First-principles data

r2SCAN run on Hf2N2Cl (space group P-3m1) finished: volume of the unit cell (Z = 1) = 77.70 Å³, volume per atom = 15.54 Å³
r2SCAN+D4 run on CdTe3 (space group P-3m1) finished: conventional cell volume = 272.2 Å³, number of atoms in the cell = 8
r2SCAN run on VNi4Al5 (space group P4/mmm) finished: cell volume (Z = 1) = 123.1 Å³
SevenNet-0+D3(BJ) (machine-learned potential) run on CuAgCl2 (space group P-4m2) finished: volume of the conventional unit cell = 88.54 Å³, number of atoms in the cell = 4
PET-OMat-S (machine-learned potential) run on Au7Cu (space group Fmmm) finished: unit-cell volume = 552.7 Å³, number of formula units Z = 4, volume per atom = 17.27 Å³
r2SCAN run on Tc6CoGe (space group P-6m2) finished: cell volume V (8 atoms) = 108.8 Å³
r2SCAN run on SrMgGe2O6 (space group C2/c) finished: unit cell volume (Z = 4) = 500.8 Å³
SG4 run on ordered Hf0.5Ti0.5Si (space group Amm2) finished: unit-cell volume = 125.4 Å³, number of atoms in the cell = 8